Simulation summary

crystal; symmetry; theory; remark; result
Rb3Li3CdCoMnSe6; C2/m; r²SCAN+rVV10; -; "ρ 4.34 g/cm³; energy above the convex hull of competing phases -3 meV/atom; cohesive energy (E_coh) 3.40 eV per atom"
non-crystalline Ti₀.₄₉Zr₀.₃₇Hf₀.₁₄O₂; -; r²SCAN+rVV10; a learned potential made the glass; "mass density 5.453 g/cm³; elastic modulus (E) 132.759 GPa; average cation coordination 6.200; mean bond length 2.050 Å; energy of formation ΔEf -3.496 eV per atom"
Cu₇Ag; P4/mmm; r2SCAN; -; "ρ 9.39 g/cm³; energy above the convex hull of competing phases 50 meV/atom; cohesive energy (E_coh) 3.72 eV per atom; Fermi-level density of states 0.29 per eV per atom"
InGaTe2; P63mc; r2SCAN; -; ρ 5.30 g/cm³
MgBeO₂; I-42d; r²SCAN+rVV10; -; "ρ 3.02 g/cm³; energy above the convex hull of competing phases 159 meV/atom; cohesive energy (E_coh) 5.72 eV per atom"
non-crystalline Ge₀.₂₂Si₀.₁₅Se₀.₆₃; -; a learned potential; -; "mass density 3.735 g/cm³; number density of atoms 32.161 atoms/nm³; average CN 2.727"
Rh₂H₃; R-3c; r2SCAN; -; "ρ 9.37 g/cm³; energy above the convex hull of competing phases 90 meV/atom; cohesive energy (E_coh) 3.51 eV per atom; Fermi-level density of states 0.45 per eV per atom"
Y₄Cd₃In; R-3m; r2SCAN; -; "ρ 6.40 g/cm³; energy above the convex hull of competing phases 0 meV/atom; cohesive energy (E_coh) 3.22 eV per atom; Fermi-level density of states 0.84 per eV per atom"
Eu₃Dy₂Si₃; P6₃/mcm; r2SCAN; -; "ρ 6.67 g/cm³; energy above the convex hull of competing phases 56 meV/atom; Fermi-level density of states 0.72 per eV per atom"
BaSnSb₂S₆; P2₁/c; r²SCAN+rVV10; -; "ρ 4.52 g/cm³; energy above the convex hull of competing phases 15 meV/atom; cohesive energy (E_coh) 3.83 eV per atom"
non-crystalline hafnium silicon zirconium oxynitride (Si/(Hf+Si+Zr) = 0.31, Zr/(Hf+Si+Zr) = 0.22, N/(N+O) = 0.33); -; r²SCAN+rVV10; a learned potential made the glass; mass density 6.82 g/cm³
ZrAsSe; P4/nmm; r²SCAN+rVV10; -; "ρ 6.90 g/cm³; energy above the convex hull of competing phases 82 meV/atom; cohesive energy (E_coh) 5.14 eV per atom; Fermi-level density of states 0.35 per eV per atom"
non-crystalline Hf₀.₅W₀.₂₇Ba₀.₂₃O₂.₀₄; -; r²SCAN+rVV10; a learned potential made the glass; mass density 7.37 g/cm³
InUF₆; Fm-3m; r²SCAN+U; -; ρ 3.51 g/cm³
Bi₂S₆O₂₁; P-1; r2SCAN; -; "ρ 4.01 g/cm³; energy above the convex hull of competing phases -37 meV/atom; cohesive energy (E_coh) 4.19 eV per atom"
Zr₆Rh₇Ga₁₆; Fm-3m; r2SCAN; -; "ρ 8.50 g/cm³; energy above the convex hull of competing phases 40 meV/atom; cohesive energy (E_coh) 4.77 eV per atom; Fermi-level density of states 0.56 per eV per atom"